Simulation summary

[r²SCAN+rVV10] NpPuI6 [C2/c]: first-neighbor distance r(Pu–I) = 3.09 Å, first-neighbor distance r(Np–I) = 3.11 Å
[r²SCAN] MgZrO3 [R3c] (remark: without LO-TO splitting): highest phonon wavenumber at q = 0 (without LO–TO splitting) = 739 cm-1
[HSE06 + SOC] orthorhombic C6H12Cl2GeSe2 [Cmc21, no. 36], valence-band holes: thermoelectric power at 300 K and a carrier density of 1e+18 cm⁻³ = 668 uV/K, thermoelectric power at 300 K and a carrier density of 1e+19 cm⁻³ = 469 uV/K, thermoelectric power at 300 K and a carrier density of 1e+20 cm⁻³ = 271 uV/K, thermoelectric power at 300 K and a carrier density of 1e+21 cm⁻³ = 71 uV/K
[HSE06] monoclinic K3 Nd1 O8 V2 (10-1) surface [P21/m, no. 11], KO3-terminated, with KV beneath, from the bulk band edges (remark: 4f levels left out): surface ionization potential = 6.60 eV
[r²SCAN] tetragonal As1 Gd1 O1 Zn1 [P4/nmm, no. 129]: E_above_hull = 0.0 meV atom⁻¹, energy of cohesion = 4.80 eV/atom, calculated density = 7.42 g cm⁻³
[PBEsol] tetragonal Co3 Pt5 [P4/mmm, no. 123]: current-weighted electron mean free path at 300 K = 30 nm, spin polarisation of the current towards the majority spin = 77 %
[r²SCAN+rVV10 and r²SCAN] Bi2Te3 [R3m] (remark: signs depend on the cell's orientation): piezoelectric stress coefficient e15 = 0.24 C/m², piezoelectric stress coefficient e22 = -0.14 C/m², piezoelectric stress coefficient e31 = 0.07 C/m², piezoelectric stress coefficient e33 = 0.17 C/m²
[r²SCAN] monoclinic Ag2 Ca1 F6 Mg1 [P21/c, no. 14]: 4d orbital population per Ag atom (occupied states) = 10, band center ε_4d − E_VBM of occupied Ag states = -0.55 eV, 2p orbital population per F atom (occupied states) = 5.8, band center ε_2p − E_VBM of occupied F states = -3.39 eV
[r²SCAN] Sr2Nb5O9 [P4/mmm]: 4d orbital population per Nb atom (occupied states) = 3.3, occupied Nb 4d band center relative to the Fermi level = -4.18 eV, 2p orbital population per O atom (occupied states) = 5.0, occupied O 2p band center relative to the Fermi level = -6.04 eV
[r²SCAN+rVV10] triclinic Au1 Bi1 S2 [P1, no. 1]: 6s orbital population per Bi atom (occupied states) = 1.9, band center ε_6s − E_VBM of occupied Bi states = -10.21 eV, 6p orbital population per Bi atom (occupied states) = 2.3, 5d orbital population per Au atom (occupied states) = 9.5, band center ε_5d − E_VBM of occupied Au states = -3.06 eV, 3p orbital population per S atom (occupied states) = 4.6
[r²SCAN+rVV10] triclinic HfZrO4(110)/Au(100) stack (remark: this method missed its lab check): bulk static εr of the film material along the surface normal = 20.2, ion-clamped dielectric constant of the film's bulk crystal perpendicular to the film plane = 4.84
[r²SCAN] hexagonal Ga1 La1 Pt2 [P63/mmc, no. 194]: ratio of absorption cross-section to particle volume for a small sphere suspended in water at wavelengths of 400 to 700 nm = 19 μm²/μm³, ratio of absorption cross-section to particle volume for a small sphere suspended in water at wavelengths of 700 to 1350 nm = 6.7 μm²/μm³
[PET-OMat-S (machine-learned potential)] hexagonal Al1 Ge1 Zr1 [P-62m, no. 189] (remark: doubtful: the cell is unstable against strain in DFT): bulk modulus B0 = 106 GPa
[HSE06] rhombohedral Te (tellurium) [R-3, no. 148], (11-20) facet, Te-terminated, with Te and Te beneath, from the bulk band edges: surface ionization potential = 4.87 eV; vs experiment: Te (P3121): surface ionisation energy = 4.9 eV (photoemission threshold)
[r²SCAN+U+rVV10] monoclinic Ca1 Cs2 Fe1 I6 [C2/m, no. 12]: first-neighbor distance r(Fe–I) = 2.88 Å, first-neighbor distance r(Ca–I) = 3.06 Å, first-neighbor distance r(Cs–I) = 4.05 Å
[r²SCAN+rVV10] cubic Ag1 Hg1 Sc2 [Fm-3m, no. 225]: calculated density = 8.12 g cm⁻³, formation energy with respect to competing phases = 4 meV atom⁻¹, energy of cohesion = 3.49 eV/atom, DOS at EF = 0.71 per eV per atom
[vdW-DF-C09] trigonal Ir2 Ru1 Si2 (11-20) surface [P-3m1, no. 164], 11.9 Å film: density of states within about 0.2 eV of the Fermi energy = 0.724 states/eV per atom
[r²SCAN+rVV10] monoclinic Br6 Cu1 Hg1 Tl2 [C2/m, no. 12]: E_above_hull = 27 meV atom⁻¹, energy of cohesion = 2.51 eV/atom, calculated density = 6.26 g cm⁻³, heat of formation with spin-orbit effects included = -0.620 eV/atom
[r²SCAN] monoclinic Hf3 O4 [P2/m, no. 10]: volume per atom = 13.9 A^3/atom
[rev-vdW-DF2] rhombohedral ordered Sr0.5Ca1.5P [R-3m, no. 166]: density of states within about 0.4 eV of the Fermi energy = 0.526 states/eV per atom, highest Γ-point phonon frequency of the simulation cell = 280.8 cm-1, ΔE_mix vs. R-3m Sr2P and R-3m Ca2P = 1.949 meV atom⁻¹
[r²SCAN] tetragonal Ba1 N1 Pt1 [P42/mmc, no. 131]: volume per atom = 21.0 A^3/atom
[HSE06] orthorhombic P14 Sn1 Zn1 [Pnma, no. 62], +3% uniaxial strain along [010]: maximum first-shell Zn–neighbour separation r_max = 2.507 Å, mean transverse strain ε_trans = -0.845 %
[r²SCAN] orthorhombic B4 Dy1 W1 [Pbam, no. 55], at 300 K: lattice contribution to the thermal conductivity parallel to a = 37 W/m·K, κL along b = 33 W/m·K, lattice part of the thermal conductivity along c = 45 W/m·K
[rev-vdW-DF2] orthorhombic Cl3 Li1 Zn1 [Cmc21, no. 36]: ΔEf = -1.56 eV/atom